First-principles data

When PbSeSnTe [R3m, rhombohedral] is calculated with r2SCAN+rVV10, the cell volume V (hexagonal axes, 12 atoms) is 364.0 Å³. When BiNb2SbTi2 [I4mm, tetragonal] is calculated with DFT-r2SCAN, the cell volume V is 248.3 Å³ and the number of formula units Z is 2. We ran MACE-MPA-0 (machine-learned potential) on LiSbSr [P63/mmc, hexagonal] and found that its cell volume V (6 atoms) is 167.0 Å³ and its volume per atom is 27.84 Å³. We ran DFT-r2SCAN on Hf3In4 [P4/mbm] and found that its cell volume V (14 atoms) is 325.1 Å³.